First-principles data

Hf3Mo2Pt (P-3m1) by r²SCAN -> unit-cell volume 107.4 Å³, number of atoms in the cell 6
ordered Al0.75In0.25 (I4/mmm) by PET-OMat-S (machine-learned potential) -> volume of the unit cell 154.5 Å³, number of atoms in the cell 8, volume per atom 19.32 Å³
brownmillerite Ca2Al2O5 by r²SCAN -> cell volume V 406.1 Å³, number of formula units Z 4
Sc2CuAl3 (R-3m) by r²SCAN -> volume of the unit cell (hexagonal axes, Z = 3) 306.7 Å³, volume per atom 17.04 Å³
SrZn2GaGe (Fmm2) by r²SCAN -> unit cell volume (20 atoms) 400.9 Å³
Te (Pm-3m) by PBEsol -> unit-cell volume 31.27 Å³, number of atoms in the cell 1
Rh6CuNiAl4 (I4/mmm) by PBEsol -> cell volume V 309.2 Å³, number of formula units Z 2
Al4BNPAs3 (Cm) by PET-MAD-S 1.6 (machine-learned potential) -> unit-cell volume 360.2 Å³, number of atoms in the cell 20
Nb2WCrN2 (P4mm) by r²SCAN -> cell volume V (Z = 1) 70.66 Å³
Mg6S5Te (P3m1) by SevenNet-l3i5 (machine-learned potential) -> unit cell volume (Z = 1) 297.2 Å³
C6H4N2O (P21/c) by r2SCAN+D3(BJ) -> cell volume (Z = 4) 525.9 Å³
Mg2CdZn3S6 (P3m1) by BLYP -> volume of the unit cell (Z = 1) 281.6 Å³, volume per atom 23.47 Å³
Mg2Cd3ZnS6 (P2/m) by PET-OMAD-S (machine-learned potential) -> unit cell volume (Z = 1) 221.7 Å³
BaPt2In2 (I4/mmm) by r2SCAN+rVV10 -> unit-cell volume 238.7 Å³, number of atoms in the cell 10, volume per atom 23.87 Å³
Hf2N (P42/mnm) by r²SCAN -> cell volume (6 atoms) 92.16 Å³
VWN2 (P-6m2) by PBEsol -> conventional cell volume 37.17 Å³, number of atoms in the cell 4
langasite-type Sr3Ga3NbSi2O14 by HSE06 -> cell volume 304.3 Å³, number of formula units Z 1, volume per atom 13.23 Å³
In2PAs (P-4m2) by optB88-vdW -> cell volume V 111.6 Å³, number of formula units Z 1
Ru3Cu2Al5 (P2/m) by PBEsol -> volume of the unit cell (Z = 1) 130.7 Å³
CoAgAl2 (P4/mmm) by PET-OMat-S (machine-learned potential) -> conventional cell volume (Z = 1) 56.29 Å³
CoHfBr5F (P21) by r2SCAN+U -> unit cell volume (Z = 2) 476.8 Å³, volume per atom 29.80 Å³
Fe4Co8In3Ga (Pm-3m) by PBEsol -> cell volume V 196.8 Å³, number of formula units Z 1
Sn2Se (P63/mmc) by WC -> unit cell volume 153.4 Å³, number of atoms in the cell 6, volume per atom 25.57 Å³
Cu5AgNi2 (I4/mmm) by PBEsol -> unit cell volume 187.6 Å³, number of atoms in the cell 16